First-principles data

CB electrons in TaPtTe5 (#63) was studied in r2SCAN with spin–orbit coupling (remark: The undoped crystal's own electrons and holes change the coefficient by 10 μV/K or more up to 10²⁰ per cm³ at 300 K, up to 10²⁰ at 600 K and up to 10²¹ at 900 K, and the second set's often at heavier doping and lower temperature too. Those values, of which some even have their sign reversed, hang on the overlap, and on giving electrons and holes the same relaxation time. r2SCAN can close a real gap), where its S (300 K, doping 1e+18 cm⁻³) equals 4 μV/K, its S (300 K, doping 1e+19 cm⁻³) equals 4 μV/K, its S (300 K, doping 1e+20 cm⁻³) equals 5 μV/K and its S (300 K, doping 1e+21 cm⁻³) equals 5 μV/K.
CB electrons in KSn2(PO4)3 (#148) was studied in r2SCAN with spin–orbit coupling, where its S (300 K, doping 1e+18 cm⁻³) equals -413 μV/K, its S (300 K, doping 1e+19 cm⁻³) equals -222 μV/K and its S (300 K, doping 1e+20 cm⁻³) equals -74 μV/K.